Within r2SCAN+rVV10, TcO2F3 (P-1) is found to have a calculated least direct gap of 3.15 eV. Within r2SCAN, MoMnFe4 (F-43m) is found to have a reflectance (450 nm) of 58 %, a reflectance (550 nm) of 61 %, a reflectance (633 nm) of 62 % and a reflectance (650 nm) of 61 %. AgCu$_5$F$_{12}$ (No. 2) was studied in HSE06, where its sizes of the largest moments within atomic spheres (Cu) equals 0.82 μB and its sizes of the largest moments within atomic spheres (Ag) equals 0.62 μB. The (10-10) surface of Th5Bi3 (P63/mcm) (ending in Bi over Th) was studied in r2SCAN+rVV10, where its work function equals 3.7 eV.